Simulation summary

crystal  symmetry  case  functional  remark  result
RhIrGa₂  Fm3̄m  -  r²SCAN  -  calculated fundamental gap including spin–orbit effects 0.00 eV
HfSnS₄  P3̄m1  -  DSH  -  calculated electronic band gap 2.12 eV
Ag₂BC₂  I4/mmm  in the Mg₂BC₂ lattice  HSE12  -  min. optical phonon freq. at Γ (imag. as negative) -31.26 1/cm
I4/mcm Nb₅Si₃(110)/P4₂/mnm MgF₂(100) interface  -  -  r²SCAN+rVV10  this method failed a lab check: work of separation  work of interfacial separation 0.77 J m⁻²
Ba₂SrF₈  C2/m  -  r²SCAN  without LO-TO splitting  top zone-centre optical mode 376 1/cm
Al₅As₃Se₃  Pmm2  300 K  r²SCAN  -  median group speed of heat-carrying modes in the direction of best heat conduction 2.0 km s⁻¹; median heat-carrier lifetime in the most thermally conductive direction 31 ps
C₁₂H₁₀O₂PbS₂(101) surface  P2₁/c  top layer H, then a half layer of H₄C₂O₂, 2 C and H  r²SCAN+rVV10  -  average surface stress (f_xx + f_yy)/2 (positive in tension) 0.2 N/m
CaMnO₂  Pmmn  -  r²SCAN+U  -  effective electron mass in the a direction 0.37 mₑ; effective electron mass in the c direction 0.39 mₑ; m_e*[010] 0.41 mₑ
FeOsO₄  I4₁md  -  r²SCAN+U  -  n(Fe 3d) per atom summed over filled states 5.6; occupied Fe 3d band center relative to the valence band maximum -6.92 eV; n(Os 5d) per atom summed over filled states 5.3; occupied Os 5d band center relative to the valence band maximum -4.87 eV; n(O 2p) per atom summed over filled states 5.0; occupied O 2p band center relative to the valence band maximum -4.72 eV
Pd₅Cu  P6̄m2  -  EAM (force field)  -  volume 14.4 Å^3/atom
CsMgSbCl₆  P312  -  HSE  -  calculated electronic band gap 4.34 eV
Hg₄S₂SeTe  I4̄2m  -  AM05  doubtful: it includes the strain energy of another functional's geometry  formation energy per atom -0.14 eV atom⁻¹
In₃S₄(210) surface  Fd3̄m  -  r²SCAN  -  surface formation energy 0.14 J m⁻²
Cc Cu₂SiS₃(010)/P4̄m2 InGaSb₂(112) [zincblende (110)] interface, coincidence cell 2  -  -  r²SCAN+rVV10  -  work of interfacial separation 0.459 J m⁻²; shortest film–substrate distance 2.44 Å; interfacial dipole shift 0.674 eV
Ni₂Ir  Cmcm  -  r²SCAN  -  Curie point T_c 461 K; mean-field estimate of the ordering temperature 620 K; Curie–Weiss θ 617 K; spin wave (SW) bandwidth W_SW 699 meV
Tm₅Pb₂Ge₂(401) surface  Cmce  -  r²SCAN  -  surface formation energy 1.17 J m⁻²
Th₇Fe₃  P6₃mc  -  r²SCAN  -  formation energy per atom 0.07 eV atom⁻¹
Sr2FeH6  Fm-3m  electrons  HSE06 + spin-orbit coupling  -  thermoelectric power at 900 K and a carrier density of 1e+18 cm⁻³ -790 uV/K; thermoelectric power at 900 K and a carrier density of 1e+19 cm⁻³ -591 uV/K; thermoelectric power at 900 K and a carrier density of 1e+20 cm⁻³ -394 uV/K; thermoelectric power at 900 K and a carrier density of 1e+21 cm⁻³ -200 uV/K
RhAsO₄  I4₁md  -  r²SCAN  -  average QTAIM atomic volume of Rh 11.4 Å^3; average QTAIM atomic volume of As 6.4 Å^3; average QTAIM atomic volume of O 10.5 Å^3
Ca5AlTi3NbSi5O25  P-1  -  r²SCAN  -  volume 11.5 Å^3/atom
FeCo₃  I4/mmm  -  GGA-PBEsol  -  electronic density of states near the Fermi level (within about 0.2 eV) 1.086 states/eV per atom; Fermi velocity averaged over the Fermi surface 3.049 10⁵ m/s; DOS spin polarization near E_F -56.12 %; polycrystalline shear modulus in the Voigt-Reuss-Hill approximation 99.72 GPa; Young's modulus E in the Hill approximation 261.4 GPa; elastic tensor component C11 300.9 GPa
Sc₂RhCu  Fm3̄m  -  r²SCAN  -  real relative permittivity (n² − k²) at 633 nm -1.2; imaginary part of the dielectric function at 633 nm 8.8
AcAlMoO₆  P312  -  r²SCAN  -  Bader partial charge averaged over Al sites 2.59 e; Bader partial charge averaged over Ac sites 2.43 e; Bader partial charge averaged over Mo sites 2.89 e; Bader partial charge averaged over O sites -1.32 e
TlAgCuBr3  P21/m  -  r²SCAN+rVV10 shifted to the HSE06 gap  -  n(0) 2.16; ε_∞ 4.68; real refractive index (589 nm) 2.25; zero-frequency electronic birefringence Δn(0) 0.045; Δn at 589 nm 0.049; reciprocal dispersive power 18